DFT results

Within r²SCAN, a (010) slab of orthorhombic EuCuGa2 (#63) (remark: on (010), C next to Eu, H to Eu and Ga) is found to have a barrier to splitting adsorbed CH4 in r2SCAN of 0.88 eV, a barrier to splitting gaseous CH4 in r2SCAN of 0.692 eV, an energy of CH4's fragments side by side in r2SCAN of 0.10 eV and a transition-state energy for splitting CH4 in r2SCAN of 0.69 eV.